At the PET-OMat-S+D3(BJ) (machine-learned potential) level, CuPt-ordered InGaP2 [R3m] shows a unit cell volume (hexagonal axes) of 274.2 Å³ and a number of atoms in the cell of 12. At the hybrid DFT (HSE06) level, B2 cesium iodide shows a unit cell volume of 99.98 Å³, a number of atoms in the cell of 2 and a volume per atom of 49.99 Å³. According to TM, K₃LuBr₆ [C2/m] has a unit cell volume of 708.1 Å³ and a number of atoms in the cell of 20. According to MS1, LaYO2H2 [P-4m2] has a unit cell volume (Z = 2) of 164.4 Å³. At the DFT-PBEsol level, PtCu₂Al₃ [P4/mmm] shows a unit cell volume (6 atoms) of 81.04 Å³. At the PET-OMat-S (machine-learned potential) level, ordered PdNiGe₀.₅Si₁.₅ [Pm] shows a unit cell volume (8 atoms) of 112.3 Å³. According to PET-OMat-S (machine-learned potential), Fe₁₄CoCd [Cmmm] has a unit cell volume (Z = 2) of 386.8 Å³. At the PET-OMat-S (machine-learned potential) level, CaIr₂Al₇ [I4/mmm] shows a unit cell volume of 364.6 Å³, a number of formula units Z of 2 and a volume per atom of 18.23 Å³. According to DFT (r2SCAN), ordered Mg₀.₂₅Hg₀.₂₅Zn₀.₅Te [Amm2] has a unit cell volume (16 atoms) of 503.6 Å³. At the DFT (r2SCAN) level, Sr₅Tl₃ [I4/mcm] shows a unit cell volume of 1259 Å³ and a number of atoms in the cell of 32. According to r2SCAN+SOC, CuAgZnIn [F4̄3m] has a unit cell volume (Z = 4) of 258.3 Å³. At the DFT-PBEsol level, BaSnTe₂ [R3̄m] shows a unit cell volume (hexagonal axes) of 438.8 Å³ and a number of formula units Z of 3.